First-principles data

formula	symmetry	expt.	method	remark	mean linear thermal expansion coefficient at 300 K [10⁻⁶/K]	mean Grüneisen parameter at 300 K
wurtzite BeO	No. 186	linear thermal expansion coefficient 9 10⁻⁶/K (average value), Grüneisen parameter 1.27	PBEsol	doubtful: two programs disagree under PBEsol	4.342	0.910